First-principles data

Within r2SCAN+SOC, Sc4SnC2Sb [P-6m2, No. 187] is found to have a cell volume V of 144.9 Å³ and a number of formula units Z of 1.
Within PBEsol, LiHg2TlO4 [I-42m, No. 121] is found to have a cell volume V (16 atoms) of 249.0 Å³.
elemental iron [Fm-3m, No. 225] was studied in r2SCAN (remark: doubtful), where its cell volume V (4 atoms) equals 39.70 Å³.
SnGeSe4 [I-4, No. 82] was studied in PET-OMat-S+D3(BJ) (machine-learned potential) (remark: doubtful: it relaxed to a cell whose proportions differ from the given one's by over 8%), where its cell volume V equals 334.0 Å³ and its number of formula units Z equals 2.
Ba2Zn4InGa3 [P-4m2, No. 115] was studied in r2SCAN, where its cell volume V (10 atoms) equals 227.7 Å³ and its volume per atom equals 22.77 Å³.
Within SevenNet-l3i5 (machine-learned potential), MgCdF4 [Cmmm, No. 65] is found to have a cell volume V of 163.8 Å³ and a number of formula units Z of 2.
Within r2SCAN+U, KFe2Cr2O7 [P312, No. 149] is found to have a cell volume V (Z = 1) of 154.0 Å³.
SmTe2I [Cmcm, No. 63] was studied in r2SCAN+rVV10, where its cell volume V (Z = 4) equals 581.8 Å³ and its volume per atom equals 36.36 Å³.